DFT results

[r²SCAN+rVV10] rock-salt BaS (space group Fm-3m): unit cell volume = 261.2 Å³, number of atoms in the cell = 8
[PBE] Pb2FeI6 (space group Fm-3m): unit-cell volume (Z = 4) = 1265 Å³
[PBE] tantalum niobium carbide (TaNbC2) (space group P3m1): volume of the conventional unit cell = 158.7 Å³, number of formula units Z = 3
[PBEsol] orthorhombic perovskite KNbO3: conventional cell volume (Z = 2) = 128.3 Å³